Simulation summary

AM05 predicts that GaCs2Cl5 (space group #107) has a unit cell volume of 575.4 Å³ and a number of atoms in the cell of 16.
PET-MAD-S 1.6 (machine-learned potential) predicts that strontium nitride hydride (space group #164) has a unit cell volume of 79.48 Å³ and a number of formula units Z of 1.
DFT (r2SCAN) gives CuPt3La2 (space group #69) a unit cell volume of 1066 Å³ and a number of formula units Z of 8.
DFT (r2SCAN) predicts that In2Pd4LaMg (space group #166) has a unit cell volume (hexagonal axes) of 469.3 Å³ and a number of atoms in the cell of 24.
DFT (PBEsol) gives CuBaSb (space group #187) a unit cell volume (Z = 1) of 83.91 Å³ and a volume per atom of 27.97 Å³.
DFT (PBEsol) gives BaSeBr (space group #71) a unit cell volume of 425.8 Å³, a number of atoms in the cell of 12 and a volume per atom of 35.48 Å³.
r2SCANh gives γ-CsPbI3 (space group Pnma) a unit cell volume (Z = 4) of 973.8 Å³.
DFT (r2SCAN) predicts that Ir6Mn4P (space group #139) has a unit cell volume of 304.9 Å³, a number of atoms in the cell of 22 and a volume per atom of 13.86 Å³.
PET-OMat-S (machine-learned potential) gives CoFe (space group #221) a unit cell volume (Z = 1) of 22.96 Å³.
DFT (PBEsol) predicts that AlCr (space group #221) (remark: not the ground state) has a unit cell volume of 27.17 Å³ and a number of atoms in the cell of 2.
DFT (r2SCAN) gives scandium sesquitelluride (space group #15) a unit cell volume (Z = 4) of 607.9 Å³.
PET-OMat-S+D3(BJ) (machine-learned potential) gives Ga3InAs4 (space group #38) a unit cell volume of 411.3 Å³ and a number of atoms in the cell of 16.
DFT (r2SCAN) gives Ba4PI5 (space group #12) a unit cell volume of 972.6 Å³, a number of atoms in the cell of 20 and a volume per atom of 48.63 Å³.
DFT (r2SCAN) predicts that K3CoO2 (space group P42/mnm) has a unit cell volume of 255.7 Å³, a number of atoms in the cell of 12 and a volume per atom of 21.31 Å³.
DFT (r2SCAN) gives ICl (space group P21/c) a unit cell volume of 597.3 Å³, a number of atoms in the cell of 16 and a volume per atom of 37.33 Å³.
DFT (r2SCAN) gives Ba3Ti2S6 (space group I4/mmm) (remark: doubtful) a unit cell volume (Z = 2) of 568.4 Å³.
MACE-MPA-0 (machine-learned potential) gives SiSn (space group #186) a unit cell volume of 109.5 Å³ and a number of formula units Z of 2.
AM05 predicts that PbSi2CGe2 (space group #156) has a unit cell volume of 109.6 Å³ and a number of formula units Z of 1.
optB88-vdW predicts that Cd3S2Se (space group #12) has a unit cell volume (Z = 4) of 529.3 Å³.
DFT (r2SCAN) predicts that Ir7Zr (space group #225) has a unit cell volume (32 atoms) of 473.5 Å³.
DFT (r2SCAN) predicts that Pt2Pd3Ba (space group #191) has a unit cell volume (Z = 1) of 117.1 Å³.
DFT (PBE) predicts that Pu3B2 (space group #38) has a unit cell volume (Z = 2) of 163.1 Å³.
DFT (r2SCAN) gives Y2Zn5In (space group Cmcm) a unit cell volume of 624.0 Å³ and a number of atoms in the cell of 32.
DFT (r2SCAN) gives GaNa4Cl5 (space group #12) a unit cell volume (Z = 2) of 464.8 Å³ and a volume per atom of 23.24 Å³.
DFT (r2SCAN) predicts that tristrontium diarsenide (space group #62) has a unit cell volume of 648.2 Å³, a number of atoms in the cell of 20 and a volume per atom of 32.41 Å³.
DFT (r2SCAN) gives Pb3GeO8 (space group #3) a unit cell volume of 150.7 Å³ and a number of formula units Z of 1.
DFT (r2SCAN) predicts that InLiF4 (space group #65) has a unit cell volume (Z = 2) of 144.3 Å³ and a volume per atom of 12.03 Å³.
DFT (r2SCAN) predicts that Ga2In3Ca2 (space group #12) has a unit cell volume (14 atoms) of 341.9 Å³.
DFT (r2SCAN) predicts that Ti2RhNiAg2Al2 (space group P-4m2) has a unit cell volume (8 atoms) of 118.6 Å³.
hybrid DFT (HSE06) predicts that MgHfPd2 (space group P4/mmm) has a unit cell volume of 70.16 Å³ and a number of atoms in the cell of 4.
DFT (PBE) gives Ge2SnTiO6 (space group #123) a unit cell volume of 125.5 Å³ and a number of formula units Z of 1.
DFT (r2SCAN) predicts that Pt8Ba2Rb (space group #8) has a unit cell volume (Z = 6) of 1640 Å³.